* double perovskite Sr2CaReO6(001): DFT-r2SCAN specific surface energy 1.04 J m⁻²
* defect chalcopyrite mercury thiogallate: DFT-r2SCAN C16 1.6 GPa
* ScPdCuGe2 (space group I-4m2): DFT-HSE06 lowest zone-center optical phonon frequency (negative if imaginary) 98.22 cm⁻¹
* monoclinic LaTaO4 (space group P21/c), self-trapped hole: DFT-r2SCAN E_trap 0.70 eV, energy level above the valence band maximum 1.92 eV, lattice distortion energy 1.22 eV
* AuPd2Sn (space group I-4m2), on the lattice of AuAg2Sn: DFT (LDA) calculated band gap E_g 0.00 eV
* Hf4Ni15Sn (space group P4/mmm, #123): DFT-r2SCAN mean Bader atomic volume of hafnium 11.9 Å³, mean Bader atomic volume of nickel 12.6 Å³, mean Bader atomic volume of tin 14.9 Å³
* zinc selenide (space group R3m, #160): DFT-HSE06 elastic tensor component C13 35.32 GPa, elastic tensor component C33 118.0 GPa, elastic tensor component C44 24.58 GPa, Poisson's ratio (Hill) 0.299, aggregate compressional wave velocity V_P 4.405 km s⁻¹, v_t (polycrystal) 2.358 km s⁻¹ [measured: ZnSe (F-43m): longitudinal speed of sound 4.58 km/s, transverse speed of sound 2.46 km/s; ZnSe (zinc blende, F-43m): Poisson's ratio 0.28]
* FePd2Ni5 (space group Pbam), neutral Ni-on-Fe antisite, 32-atom cell, from the pure elements: PET-OMat-S (machine-learned potential) ΔE_f 0.36 eV
* Ba5BiAs2 (space group I4/mcm): r2SCAN+rVV10 4s-projected electron count per As site in the occupied bands 1.8, normalized first moment of the occupied As 4s projected density of states about E_F -10.02 eV, 4p-projected electron count per As site in the occupied bands 5.0, normalized first moment of the occupied As 4p projected density of states about E_F -2.11 eV
* Ba2ZnS3 (space group Pnma, #62), evaluated at temperature T = 300 K: r2SCAN+rVV10 percentage ratio of third-order to harmonic forces under classical thermal sampling 21, four-phonon scattering as a percentage of all scattering of heat-carrying phonons 4, coherence contribution to lattice thermal conductivity in percent 7
* TaMo2 (space group I4/mmm): DFT-r2SCAN hyperbolic bandwidth 0.00 eV, chroma 4, L* 79, a* (+ red, − green) 3, b* (yellowness/blueness) -3, smallest principal value of ħω_p 6.58 eV
* Co2AlGa2 (space group P-3m1, #164), keeping the Co2AlSi2 lattice: DFT-r2SCAN calculated band gap E_g 0.00 eV
* MgHg2Be2Te5 (space group R3m, #160), at 3 gigapascals: DFT-PBEsol hole effective mass (harmonic mean over directions) 0.258 m0
* Mg30FeVO32 (space group P4/mmm, #123): r2SCAN+U formation energy relative to the convex hull 15 meV/atom, density ρ 3.74 g cm⁻³
* defect chalcopyrite mercury gallium telluride: r2SCAN + spin-orbit coupling (remark: The undoped crystal's own electrons and holes change the coefficient by 10 μV/K or more up to 10¹⁸ per cm³ at 900 K, and the second set's often at heavier doping and lower temperature too. Those values hang on the gap, and on giving electrons and holes the same relaxation time. r2SCAN usually makes a gap too narrow. HSE06 gives these bands a gap of 1.25 eV) 600 K intrinsic carrier concentration 3.3e+15 per cm³, 900 K intrinsic carrier concentration 1.5e+17 per cm³
* Ca2Pt3Ge (space group R-3m): DFT-r2SCAN calcium electric field gradient (V_zz) -0.28 ×10²¹ V/m², η of the EFG at Ca 0.00, absolute value of the nuclear quadrupole coupling constant of calcium 0.273 MHz, position of the highest-frequency peak in the calcium NQR spectrum 0.059 MHz, η of the EFG at Ge 0.00
* PdSe2O5 (space group C2/c, #15), Cl_{O}, Wyckoff site 8f, x = 0.13, y = 0.23, z = 0.13: r2SCAN+rVV10 with HSE06 band edges FWHM at 300 K of the luminescence from hole capture by a centre of charge 0 0.40 eV
* MgGa8Al2 (space group Cmmm): DFT-HSE06 calculated band gap E_g 0.00 eV
* CsLi3Ca4Br12 (space group Im-3, #204): r2SCAN+rVV10 position of the highest-frequency peak in the bromine NQR spectrum 32.5 MHz
* LuSc2N3 (space group P-3m1, #164): DFT-r2SCAN volume 12.0 Å3/atom
* hexagonal Li2O2 (space group P63/mmc), F on O's site: r2SCAN with HSE06 band edges (remark: further charges may be stable) E(0/1-) - E_VBM 1.59 eV, E_CBM - E(0/1-) 2.85 eV
* Ba3Pt8Cu (space group R3m, #160): DFT-r2SCAN copper electric field gradient (V_zz) -1.35 ×10²¹ V/m², η of the EFG at Cu 0.00, absolute value of the nuclear quadrupole coupling constant of copper 7.19 MHz, position of the highest-frequency peak in the copper NQR spectrum 3.59 MHz
* Cs3Ca2SnCl9 (space group P-3m1, #164): r2SCAN+rVV10 effective mass of electrons 0.95 m0
* YRh2Ir3 (space group P6/mmm, #191): DFT-r2SCAN Y-4d N(E_F) per eV per Y atom 0.34, Rh-4d N(E_F) per eV per Rh atom 1.18, Ir-5d N(E_F) per eV per Ir atom 1.05
* Y6FeIn2 (space group P-62m): DFT-r2SCAN ΔH_f -0.30 eV atom⁻¹
* Hf(SO4)2·4H2O (space group Fddd): r2SCAN+rVV10 5d-projected electron count per Hf site in the occupied bands 1.7, centroid of the occupied Hf 5d PDOS (E_VBM = 0) -4.86 eV, 1s-projected electron count per H site in the occupied bands 0.4, centroid of the occupied H 1s PDOS (E_VBM = 0) -7.12 eV, 3p-projected electron count per S site in the occupied bands 1.2, centroid of the occupied S 3p PDOS (E_VBM = 0) -6.12 eV
* NiGeF6 (space group R-3): DFT-HSE06 ε_∞ 2.22, refractive index 1.49, birefringence Δn 0.011, normal-incidence reflectance below the band gap 0.039, optical polarizability 6.35 Å³ per formula unit
* RhPd4In5 (space group P4/mmm, #123): DFT-r2SCAN CIELAB lightness 70, a* value 9, CIELAB yellow-blue coordinate b* 1, CIELAB chroma C* 9
* LaThN2I (space group P2_1/m, #11): DFT-PBEsol lowest zone-center optical phonon frequency (negative if imaginary) 39.71 cm⁻¹, ⟨ε_∞⟩ 6.246, static refractive index n(0) averaged over directions 2.499
* TiGeO4 (space group I-4m2), -1% biaxial strain in the (001) plane: rigid-ion Morse (force field) volume 10.7 Å3/atom
* Li5La5Si4N12 (space group P-4b2, #117): DFT-r2SCAN m_h (∥ ab) 7.9 m0, m_h* along c 11 m0
* Cs3KAg2Sb2 (space group Pm, #6): r2SCAN+rVV10 formation energy relative to the convex hull 12 meV/atom, cohesion energy 2.39 eV atom⁻¹, density ρ 4.76 g cm⁻³, SOC-corrected formation energy -0.488 eV atom⁻¹